According to HSE06, Pd6Cd (R-3, rhombohedral) has a cell volume V (hexagonal axes, Z = 3) of 328.0 Å³.
At the HSEsol level, LiNO3 (lithium nitrate) (R-3c, rhombohedral) shows a volume of the conventional unit cell (hexagonal axes) of 278.2 Å³ and a number of atoms in the cell of 30.
According to LDA, Pb3Si (P-4m2, tetragonal) has a unit cell volume (4 atoms) of 135.1 Å³.
According to PBEsol, Ca3PdGa3Ge2 (P-62m) has a unit cell volume (Z = 1) of 178.2 Å³.
According to r2SCAN, Al2GeS (I-42d, tetragonal) has a unit cell volume (16 atoms) of 350.2 Å³.
At the r²SCAN+rVV10 level, SrAl2Se4 (Cccm, orthorhombic) shows a cell volume of 742.8 Å³ and a number of atoms in the cell of 28.
At the PBEsol level, FeCo4Ge (C2/m, monoclinic) shows a unit cell volume (Z = 2) of 130.4 Å³ and a volume per atom of 10.87 Å³.
According to r²SCAN+D3(BJ), Ti3Se4Te2 (P-6m2, hexagonal) has a cell volume (Z = 1) of 220.4 Å³ and a volume per atom of 24.49 Å³.